DFT results

Formula	Symmetry	Theory	Result
Ru₄TiSr₁₀O₂₀	I4/mmm	r2SCAN	net magnetization 0.00 μ_B/atom
HfMnO₄	P2/c	r²SCAN+U	manganese phonon band centre 349 1/cm; hafnium phonon band centre 147 1/cm; oxygen phonon band centre 476 1/cm